Calculated properties

compound & space group & system & theory & remark & result \\
\hline
CuNbO$_3$ & P2$_1$/c & - & r2SCAN & - & quadrupole coupling size (Nb) 38.9 MHz; highest NQR line (Nb) 6.07 MHz \\
Ba$_2$In$_6$Ga$_3$ & P-62m & - & r2SCAN & - & plasma frequency 2.91 eV; rms Fermi velocity 4.90 ×10⁵ m/s; resistivity times mean free path 32.2 ×10⁻¹⁶ Ω m²; lowest plasma frequency 2.53 eV; highest plasma frequency 3.54 eV; resistivity times mean free path along best axis 23.5 ×10⁻¹⁶ Ω m² \\
ScTaO$_4$ (110)/Y$_2$Ti$_2$O$_7$ (110) interface & - & - & r²SCAN+rVV10 with HSE06 band edges & - & valence offset (film less substrate) 0.102 eV; conduction offset (film less substrate) 1.39 eV \\
crystalline Pd$_3$Ni on top of a-Al$_2$O$_3$, with 4.5 O/nm² at the interface & - & - & r²SCAN with HSE06 band edges & a learned potential made the glass; doubtful & hole barrier 2.484 eV \\
CdCuGe$_2$P$_3$As & P1 & - & r2SCAN & - & volume 21.1 Å³ per atom \\
KBaYSi$_2$O$_7$ & P2$_1$/c & Ba vacancy defect (VBa) & r²SCAN with HSE06 band edges & further charges may be stable & transition level above valence band (-1/-2) 1.72 eV; transition level below conduction band (-1/-2) 4.77 eV \\
FeGa$_2$ & Fddd & - & optB88-vdW & doubtful: the gap is so narrow that the bands may be crossed or inverted & computed band gap 0.09 eV \\
ZrPO$_4$ & Cm & T = 600 K & r2SCAN & - & lattice thermal conductivity 2.8 W/(m K); isotopically pure lattice thermal conductivity 2.8 W/(m K); lattice thermal conductivity in 100 nm grains 2.4 W/(m K); lattice thermal diffusivity 1.1 mm²/s; isochoric heat capacity 2.65 MJ/(m³ K); heat capacity weighted anharmonic linewidth percent of frequency 4.4 \\
SnN2S2 & C2/m & - & r²SCAN+rVV10 & - & computed least direct gap 2.23 eV; computed band gap with spin-orbit coupling 1.96 eV \\
Ba$_3$Pt$_2$Cu & Pnma & - & r2SCAN & - & plasma frequency 1.77 eV; rms Fermi velocity 2.53 ×10⁵ m/s; resistivity times mean free path 41.9 ×10⁻¹⁶ Ω m²; lowest plasma frequency 1.75 eV; highest plasma frequency 1.80 eV; resistivity times mean free path along best axis 40.1 ×10⁻¹⁶ Ω m² \\
Y4Ni2Zn5 & P2/m & - & r2SCAN & - & interband ε2 (0.5 eV) 102; interband ε2 (0.75 eV) 50; interband ε2 (1 eV) 32; interband ε2 (1.25 eV) 26; interband ε2 (1.5 eV) 22; interband ε2 (2 eV) 15 \\
ZnIn$_2$Cl$_4$ & P2$_1$ & - & r²SCAN+rVV10 & - & volume 27.6 Å³ per atom \\